Calculated properties

Formula	Symmetry	Method	Result
ordered inverse spinel Mg<sub>2</sub>MnO<sub>4</sub>	-	r2SCAN+U	conduction-band effective mass parallel to the ab plane 4.4 m_0; electron m* (∥ c) 7.6 m_0
BiAlO<sub>3</sub>	#148	r2SCAN+rVV10 shifted to the HSE06 gap	direct-transition absorption onset at α = 1 × 10⁴ cm⁻¹ 4.50 eV; calculated excess of the optical onset over the energy gap 0.43 eV; direct-transition absorption onset at α = 10 × 10⁴ cm⁻¹ 4.75 eV; 589 nm absorption coefficient due to k-conserving transitions 0.00 per μm; ideal solar cell efficiency η (thickness L = 0.5 μm, direct absorption) 0.0 %